First-principles data

Y3ScO6 [R-3]; DFT-HSE06; calculated smallest valence-to-conduction band separation at the same k-point: 6.22 eV; calculated Eg^SOC: 6.20 eV
Ni3B (trinickel boride) [Pnma], (120) facet, spin-restricted; DFT (LDA); work function: 5.2 eV
MgZnCdSe3 [P1]; MACE-MPA-0 (machine-learned potential); lowest ω_opt(Γ) (< 0 if imaginary): 41.03 cm^-1
YScZn4 [P6/mmm]; DFT-r2SCAN; rigidity modulus: 56.2 GPa; Young's modulus: 137 GPa; negative ratio of transverse to axial strain: 0.22; theoretical density: 5.90 g/cm^3; bulk modulus B: 80.0 GPa; universal anisotropic index: 0.22
Cs3Sn2Br5Cl2 [I4/mmm]; r²SCAN+rVV10; me*: 0.25 m_e
K6Na15Tl18H [Pm-3]; DFT-r2SCAN; E_hull: 33 meV atom⁻¹; cohesion energy: 1.69 eV per atom; theoretical density: 5.83 g/cm^3; E_form (SOC): -0.201 eV per atom
C18H26Lu2N2O20 [P-1]; DFT-HSE06; calculated VBM–CBM gap: 4.7 eV
LaYCo2Si2 [P4mm]; DFT-r2SCAN; EFG Vzz (La): -4.01 ×10²¹ V/m²; La-site field-gradient asymmetry parameter: 0.13; abs(CQ) for La: 20.0 MHz; highest pure quadrupole resonance frequency of lanthanum: 4.28 MHz; EFG Vzz (Y): 5.06 ×10²¹ V/m²; Y-site field-gradient asymmetry parameter: 0.18